Calculated properties

Sr4Ag (space group Fdd2), (010) surface, 3.8 Å film by HSE06 hybrid DFT -> density of states within about 0.2 eV of the Fermi level 1.207 states/eV per atom
Ni3V2 (space group I4/mmm, No. 139) by r2SCAN meta-GGA -> density of states within about 0.2 eV of the Fermi level 0.972 states/eV per atom
L10 IrNb, ε_[100] = -0.5%, uniaxial by HSE06 hybrid DFT -> density of states within about 0.2 eV of the Fermi level 0.665 states/eV per atom, mean Fermi velocity 7.357 10⁵ m/s
ScLuYb6O2 (space group Fm-3m, No. 225) by HSE06 hybrid DFT -> density of states within about 0.2 eV of the Fermi level 0.644 states/eV per atom
InCu3Au (space group Imma, No. 74), (001) surface plane, slab thickness = 19.1 Å by HSE06 hybrid DFT -> density of states within about 0.2 eV of the Fermi level 0.231 states/eV per atom
Ta (space group Fd-3m, No. 227) by DFT (PBEsol) -> density of states within about 0.2 eV of the Fermi level 1.063 states/eV per atom, shear modulus (Hill average) 65.93 GPa, Young's modulus (Hill average) 179.0 GPa, elastic constant C11 300.2 GPa, elastic constant C12 163.4 GPa, elastic constant C44 64.34 GPa; vs experiment: Ta (bcc, Im-3m): shear modulus = 69.2 GPa; Ta (phase not stated): Young's modulus = 193 GPa (polycrystal, 93 K)
IrCo3Ti2 (space group R-3m, No. 166) by TM -> density of states within about 0.2 eV of the Fermi level 1.392 states/eV per atom
Ru3Cu2O8 (space group C2/m, No. 12), (100) surface plane, slab thickness = 14.1 Å by DFT-LDA -> density of states within about 0.2 eV of the Fermi level 0.685 states/eV per atom, spin polarisation near the Fermi level -23.79 %, largest spin moment on one atom 0.742 μB
LaMg8Sb6 (space group R-3, No. 148), (11-20) surface plane, slab thickness = 8.1 Å by WC -> density of states within about 0.2 eV of the Fermi level 0.289 states/eV per atom
MoAl2C2 (space group P-6m2, No. 187) by WC -> density of states within about 0.2 eV of the Fermi level 0.413 states/eV per atom
HgPtW (space group P4/nmm, No. 129) by vdW-DF3-opt1 -> density of states within about 0.2 eV of the Fermi level 0.482 states/eV per atom
Sn5AuSc (space group P4/mmm, No. 123) by DFT-LDA (remark: doubtful) -> density of states within about 0.2 eV of the Fermi level 0.511 states/eV per atom
InBNAs (space group R3m) by OFR2 -> density of states within about 0.2 eV of the Fermi level 0.035 states/eV per atom
Ga3ZrHf2 (space group Cmmm, No. 65), +0.75% (001) biaxial strain by r2SCAN+SOC -> density of states within about 0.2 eV of the Fermi level 0.608 states/eV per atom, energy relative to the unstrained cell 1.220 meV/atom, mean in-plane stress, positive in tension 1.365 GPa
ordered Cd0.5Zn0.5S (space group P4/mmm, No. 123), keeping the CdZnSe2 lattice by DFT-LDA -> density of states within about 0.2 eV of the Fermi level 0.261 states/eV per atom, mean Fermi velocity 3.243 10⁵ m/s
CoAuIn (space group P3m1), (11-20) surface, 4.4 Å film by DFT (PBEsol) -> density of states within about 0.2 eV of the Fermi level 0.971 states/eV per atom, spin polarisation near the Fermi level -63.11 %, largest spin moment on one atom 1.681 μB
Pt3Ru (space group I4/mmm, No. 139), keeping the RuIr3 lattice by optPBE-vdW -> density of states within about 0.2 eV of the Fermi level 1.313 states/eV per atom, mean Fermi velocity 3.668 10⁵ m/s
Zr4SiC2Sb (space group P-6m2, No. 187) by r2SCAN meta-GGA -> density of states within about 0.2 eV of the Fermi level 0.451 states/eV per atom
SrAgO2 (space group P4/mmm), -0.8% uniaxial strain along [001] by DFT-LDA -> density of states within about 0.2 eV of the Fermi level 0.165 states/eV per atom, mean Fermi velocity 7.814 10⁵ m/s, energy relative to the unstrained cell 0.427 meV/atom, uniaxial stress, positive in tension -1.221 GPa
Sc2GaSn3, (001) film, about 8 Å thick (on the ordered crystal's own axes) by MVS (remark: doubtful) -> density of states within about 0.2 eV of the Fermi level 0.668 states/eV per atom
SnPbSi (space group P3m1) by DFT (PBEsol) -> density of states within about 0.2 eV of the Fermi level 0.162 states/eV per atom
Zr2CoSi2 (space group C2/m), -3% uniaxial strain along [100] by AM05 -> density of states within about 0.2 eV of the Fermi level 0.681 states/eV per atom
VOH3 (space group Aem2, No. 39) by rev-vdW-DF2 -> density of states within about 0.2 eV of the Fermi level 0.235 states/eV per atom, spin polarisation near the Fermi level 99.80 %, largest spin moment on one atom 1.862 μB
AuPt3 (space group Cmmm, No. 65) by r2SCAN+SOC -> density of states within about 0.2 eV of the Fermi level 1.045 states/eV per atom